First-principles data

V₃Te₄Se₂ (space group #156) by r2SCAN+rVV10 => heat of formation -0.5 eV atom⁻¹
RbFeNbS3 (space group P21/m) by r2SCAN meta-GGA => principal component of the electric field gradient at the rubidium site -5.69 ×10²¹ V/m², Rb quadrupolar asymmetry parameter ηQ 0.52, magnitude of the Rb quadrupole coupling constant 18.4 MHz, highest Rb NQR frequency 9.58 MHz, principal component of the electric field gradient at the iron site -1.77 ×10²¹ V/m², Fe quadrupolar asymmetry parameter ηQ 0.31
Tl₂RaO₂ (space group #166) by r2SCAN+rVV10 => valence-band hole effective mass within the ab plane 0.80 m0, c-axis hole mass mh,c 0.50 m0
K₂GeAs₂ (space group #72) by GW (G0W0 from r2SCAN) => theoretical Eg^dir 2.09 eV, renormalisation factor Z at the valence-band maximum 0.75, Z factor at the conduction band edge 0.77, theoretical fundamental gap including spin–orbit effects 1.97 eV, theoretical Eg^dir (with SOC) 2.09 eV
beta-cristobalite SiO₂ (space group #122) by r2SCAN+SOC => theoretical band-gap energy 6.4 eV [measured: SiO2 (amorphous, fused silica): band gap = 9.0 eV (298 K)]
CaTi₅O₁₁ (space group #62) by r2SCAN meta-GGA => ΔE_hull 1 meV/atom, cohesive energy per atom 6.70 eV atom⁻¹, volumetric mass density 3.75 g/cm3
Fe₄CoPt₃ (space group #139) by r2SCAN meta-GGA => imaginary part of the interband dielectric function at 3 eV 17, imaginary part of the interband dielectric function at 5 eV 6.7
skutterudite CeOs₄Sb₁₂ by r2SCAN meta-GGA => principal component of the electric field gradient at the cerium site 0.00 ×10²¹ V/m², principal component of the electric field gradient at the antimony site -21.9 ×10²¹ V/m², Sb quadrupolar asymmetry parameter ηQ 0.43, magnitude of the Sb quadrupole coupling constant 288 MHz, highest Sb NQR frequency 83.5 MHz
SrAl3Ge2 (space group P2/m) by r2SCAN meta-GGA => volumetric mass density 3.92 g/cm3, energy above the convex hull of competing phases 51 meV/atom, cohesive energy per atom 3.75 eV atom⁻¹, total DOS at the Fermi energy 0.13 per eV per atom
Y₂HfIr₂In₃ (space group #38) by r2SCAN meta-GGA => principal component of the electric field gradient at the yttrium site 8.52 ×10²¹ V/m², Y quadrupolar asymmetry parameter ηQ 0.36
fcc Ag (100) on cubic Cu₃NbS₄ (100), lattice match 4 by r2SCAN+rVV10 (remark: this method failed a lab check: work of separation) => work of separation (WoS) 0.994 J m⁻²
antifluorite Na₂Te (111)/rhombohedral YOF (0001) heterointerface by r2SCAN+rVV10 with HSE06 band edges => VBO (Na₂Te relative to YOF) 3.29 eV, CBO (Na₂Te relative to YOF) -0.651 eV
Mg₄Se₃S (space group #31), free holes by HSE06 + SOC => maximum PF/τ at 300 K 7.4 ×10¹⁰ W/(m K² s), maximum PF/τ at 600 K 17 ×10¹⁰ W/(m K² s), maximum PF/τ at 900 K 25 ×10¹⁰ W/(m K² s)
Ag₃IrCl₆F₂ (space group #12) by r2SCAN meta-GGA => first-neighbor distance r(Ag–F) 2.21 Å, first-neighbor distance r(Ir–Cl) 2.31 Å
amorphous Si0.7Be0.3O1.7 on GaN by r2SCAN meta-GGA (remark: a learned potential made the glass) => insulator mass density ρ 2.25 g/cm3, ion-clamped dielectric constant of the insulator 2.23
Mg₃Au₄Al₂ (space group #12) by r2SCAN meta-GGA => per-atom electron population of the occupied Au(5d) states 9.7, occupied Au 5d band centre relative to EF -5.37 eV, per-atom electron population of the occupied Al(3p) states 2.8, occupied Al 3p band centre relative to EF -3.79 eV
Cs₃SrPb₂F₉ (space group #164) by r2SCAN meta-GGA => energy offset between the first and second valence bands 1.93 eV
Cu3GeSe4 (space group I-42m), (112) surface by r2SCAN meta-GGA => surface formation energy 0.5 J m⁻²
tetragonal Mn₂Au (001) on fcc Cu (100), lattice match 2 by r2SCAN+rVV10 => work of separation (WoS) 2.88 J m⁻², shortest film–substrate distance 2.44 Å, work function of Mn₂Au minus that of Cu 0.00325 eV
Cs₃BiV₂O₈ (space group #164) by HSE06 hybrid DFT => theoretical band-gap energy 4.7 eV
BaGeSi₃O₉ (space group #188), Ba monovacancy by r2SCAN with HSE06 band edges (remark: further charges may be stable) => luminescence band width at 300 K for capture of an electron by the defect with charge -1 0.84 eV
cubic SrF₂ (110)/cubic ZrOS (110) heterointerface by r2SCAN+rVV10 with HSE06 band edges => VBO (SrF₂ relative to ZrOS) -3.92 eV, CBO (SrF₂ relative to ZrOS) 1.67 eV
Ni₂Bi₃ (space group #167) by r2SCAN meta-GGA => atomic volume 22 Å3/atom
ZnSe (space group R3m), (11-20) surface, 8.0 Å film by DFT-LDA => surface electron affinity χ 3.9 eV [measured: ZnSe (F-43m): surface electron affinity = 4.1 eV]
Li₂MnCl₆ (space group #14) by r2SCAN+U => theoretical Eg^dir 1.23 eV
Rb₃BAs₂ (space group #15), [001]–[010] shear strain: +5.4% by r2SCAN meta-GGA => lowest ω_opt(Γ) (< 0 if imaginary) 41.74 1/cm, average high-frequency dielectric constant 4.203, n_avg (long-wavelength limit, mean over directions) 2.050
BaBiAsO₆ (space group #149), T = 600 K by r2SCAN meta-GGA => lattice contribution to the thermal conductivity 2.4 W/(m K), lattice contribution to thermal conductivity in the isotopically pure limit 2.4 W/(m K), lattice thermal conductivity at a grain size of 100 nm 2.0 W/(m K), lattice thermal diffusivity (D_lat) 0.97 mm²/s, CV/V 2.47 MJ/(m³ K), heat-capacity-weighted anharmonic phonon linewidth as a percentage of frequency 3.2
W₃Mo₄ (space group #139) by r2SCAN meta-GGA => resistivity × MFP, worst axis 8.41 ×10⁻¹⁶ Ω m²
Ba2SnS4 (space group Ama2) by r2SCAN meta-GGA (remark: signs depend on the cell's orientation) => d32 coefficient for second-harmonic generation -12.3 pm/V, d31 coefficient for second-harmonic generation 11.1 pm/V, d33 coefficient for second-harmonic generation -5.25 pm/V
GeBi₂Sb₂Te₇ (space group #164), neutral interstitial Te, 36-atom supercell, referenced to the pure elements by HSE06 hybrid DFT (remark: doubtful: it includes the strain energy of another functional's geometry) => ΔEf 1.4 eV
CuMnBr₄ (space group #3) by HSE06 hybrid DFT => max. abs. magnetic moment per Mn atom (within atomic spheres) 4.51 μ_B, max. abs. magnetic moment per Cu atom (within atomic spheres) 0.59 μ_B
WTaB (space group #140), random substitutional alloy by r2SCAN meta-GGA (remark: The cell didn't keep the structure that is given, since the atoms of one kind of site moved 0.20 Å together, so its values are those of a distorted form) => alloy mixing energy E_mix -35.3 meV/atom, interaction parameter of mixing Ω_mix -0.212 eV per shared site, volumetric mass density 16.15 g/cm3, excess volume relative to Vegard's law -0.3 %